First-principles data

Task: estimate the DFT-LDA result for HgPb$_{2}$ (space group I4/mmm).
Answer: total spin moment 0.00 μB/formula unit

Q: What does r2SCAN meta-GGA give for sodalite-type Ca$_{4}$Al$_{6}$O$_{12}$S (space group I$\bar{4}$3m)?
A: The total spin moment is 0.00 μB/formula unit.

Q: What does r2SCAN meta-GGA give for Ca$_{26}$AuS$_{27}$ (space group I4/mmm) (remark: the magnetic order is undecided)?
A: The total spin moment is 1.00 μB/formula unit.

Task: estimate the PBE+D3 result for CeHgSn (space group P6$_{3}$mc) (remark: another spin order may be lower).
Answer: total spin moment 1.03 μB/formula unit

Q: What does HSE06 hybrid DFT give for MnRh (space group Pm$\bar{3}$m) (remark: not the ground state)?
A: The total spin moment is 0.00 μB/formula unit.

Q: What does r2SCAN+D4 give for Hf$_{2}$GeTe$_{2}$ (space group Pnma)?
A: The total spin moment is 0.00 μB/formula unit.

Q: What does r2SCAN+rVV10 give for SrNb$_{6}$O$_{16}$ (space group Amm2)?
A: The total spin moment is 0.00 μB/formula unit.

Task: estimate the r2SCAN meta-GGA result for Fe$_{3}$Pt (space group I4/mmm).
Answer: total spin moment 9.33 μB/formula unit

Q: What does r2SCAN meta-GGA give for NaPd$_{2}$H$_{2}$ (space group P6/mmm)?
A: The total spin moment is 0.00 μB/formula unit.

Q: What does r2SCAN+U+rVV10 give for Sr$_{2}$NiF$_{6}$ (space group P$\bar{3}$) (remark: the magnetic order is undecided)?
A: The total spin moment is 2.00 μB/formula unit.

Task: estimate the r2SCAN+rVV10 result for BeAs2 (space group I4122).
Answer: total spin moment 0.00 μB/formula unit

Task: estimate the r2SCAN meta-GGA result for CaMgS$_{2}$ (space group Fd$\bar{3}$m).
Answer: total spin moment 0.00 μB/formula unit

Task: estimate the r2SCAN meta-GGA result for MgBe$_{4}$S$_{5}$ (space group C2).
Answer: total spin moment 0.00 μB/formula unit

Task: estimate the HSE06+D3 result for linnaeite (Co$_{3}$S$_{4}$) (remark: in its own antiferromagnetic order).
Answer: total spin moment 0.00 μB/formula unit

Q: What does AM05 give for TiNbCo$_{4}$Al$_{2}$ (space group P4/mmm) (remark: another spin order may be lower)?
A: The total spin moment is 2.61 μB/formula unit.

Task: estimate the DFT (PBEsol) result for Ti$_{6}$FeCo$_{3}$Zn$_{2}$ (space group I4mm) (remark: another spin order may be lower).
Answer: total spin moment 1.32 μB/formula unit